Calculated properties

r²SCAN+U predicts that monoclinic chromium ruthenium oxide (CrRuO4) (P2_1/c) has a largest atomic moment of 2.21 μB, a magnetisation of 0.00 T and a size of the spin polarisation at Fermi level of 74 %.

r²SCAN gives cubic intermetallic Ti3Tl (Pm-3m) a density of 7.67 g/cm³, an energy above competing phases of -51 meV/atom, a cohesive energy of 4.11 eV/atom and a states at Fermi level of 0.43 per eV per atom.